DFT results

When Sr6AgZn5 in Cmmm, no. 65 is calculated with r²SCAN, the Drude plasma frequency is 4.14 eV, the rms Fermi velocity ⟨v_F²⟩^(1/2) is 5.41 ×10⁵ m/s, the product of resistivity and mean free path is 17.4 ×10⁻¹⁶ Ω m², the smallest intraband plasma frequency is 3.95 eV, the ωp,max is 4.43 eV and the ρλ product along the best axis is 15.0 ×10⁻¹⁶ Ω m².
When Sr4BiSbBr2 in P2/m, no. 10 is calculated with r2SCAN shifted to the HSE06 gap + spin-orbit coupling, the refractive index n in the crystallographic c direction at λ = 589 nm is 2.76, the refractive index along the b axis at 589 nm is 2.79 and the n(589 nm) for E ⊥ bc is 2.98.
When kyanite (Al2SiO5) is calculated with r²SCAN, the band gap pressure coefficient is 52.7 meV/GPa, the calculated derivative of the band gap with respect to ln V is -10.1 eV, the calculated rate of change of the minimum vertical gap with the natural logarithm of volume is -10.8 eV and the hydrostatic bulk modulus is 191 GPa. In experiments on it, the bulk modulus is 190 GPa (kyanite, with K' = 4).
We ran r²SCAN on Zr2Pt3Zn in P4mm, no. 99 and found that its unscreened Drude plasma energy is 3.97 eV, its lowest principal unscreened plasma frequency is 3.24 eV, its energy of the lowest-lying plasmon is 12.66 eV, its opaque-surface solar absorptance α_sol is 52 %, its T_lum (film thickness 10 nm) is 23 % and its hyperbolic spectral bandwidth Δ(ħω) is 0.00 eV.